Within r²SCAN, the yttrium scandium zirconium sulfide YSc2ZrS4 [P2/m] is found to have an E_f of -2.00 eV per atom. Within r2SCAN+U, NiGaAtO6 [P-31c] is found to have an E_f of -0.91 eV per atom. Within r²SCAN, MnGa2S2Se2 [P1] is found to have an E_f of -0.87 eV per atom. the niobium tungsten boride NbWB [Cmcm] was studied in r²SCAN, where its E_f equals -0.55 eV per atom. Within r2SCAN-L, ordered Mo1.5W1.5Ge [R32] (superlattice period 1 + 1) (remark: doubtful: it includes the strain energy of another functional's geometry) is found to have an E_f of 0.05 eV per atom. Within r²SCAN, Sc3AsSe3 [Pm-3m] is found to have an E_f of -1.75 eV per atom. Within r²SCAN, intermetallic Ba2AlAu [P3m1] is found to have an E_f of -0.37 eV per atom. PbSi6C [P3m1] was studied in AM05 (remark: doubtful: it includes the strain energy of another functional's geometry), where its E_f equals 0.44 eV per atom. intermetallic TaNi2Ru [Ama2] was studied in r²SCAN, where its E_f equals -0.30 eV per atom. Within RPA@r2SCAN, the tantalum carbide Ta3C4 [Immm] (remark: doubtful: the cell's symmetry or starting geometry may have kept it from a lower structure) is found to have an E_f of 0.27 eV per atom. Within PET-OMat-S (machine-learned potential), Sr4BrCl3I4 [P1] (remark: doubtful: it includes the strain energy of another functional's geometry) is found to have an E_f of -2.18 eV per atom. the titanium germanide Ti2Ge [I4/mcm] was studied in r2SCAN-L (remark: doubtful: it includes the strain energy of another functional's geometry), where its E_f equals -0.54 eV per atom. Within PET-OMat-S (machine-learned potential), intermetallic Co4Pt5Cu [P4/mmm] is found to have an E_f of -0.11 eV per atom. Within r²SCAN, intermetallic Ca2IrAu3Ga4 [P-4m2] is found to have an E_f of -0.62 eV per atom. Within r2SCAN+D3(BJ), Hf4Te5S3 [Cm] is found to have an E_f of -1.30 eV per atom. Within r2SCAN+U, the potassium titanium vanadium oxide K3TiV2O8 [C2/m] is found to have an E_f of -2.58 eV per atom. intermetallic Mg5NiAg2 [Pbam] was studied in r²SCAN, where its E_f equals -0.11 eV per atom. Within r²SCAN, the yttrium tantalum germanide YTaGe [P4/nmm] is found to have an E_f of -0.70 eV per atom. the barium mercury sulfide Ba2HgS5 [Pnma] was studied in vdW-DF-cx, where its E_f equals -1.25 eV per atom. the gold molybdenum telluride AuMo6Te6 [C2/m] was studied in r2SCAN+rVV10, where its E_f equals -0.21 eV per atom. the cesium silver zinc iodide CsAgZnI4 [P2_1/m] was studied in r2SCAN+rVV10, where its E_f equals -0.88 eV per atom. intermetallic LaYAgZn [P4mm] was studied in HSE (remark: doubtful: it includes the strain energy of another functional's geometry), where its E_f equals -0.33 eV per atom. Within r²SCAN, intermetallic La6Co13Bi [I4/mcm] is found to have an E_f of -0.15 eV per atom. PoBiBr [P3m1] was studied in r2SCAN+D3(BJ), where its E_f equals -0.60 eV per atom.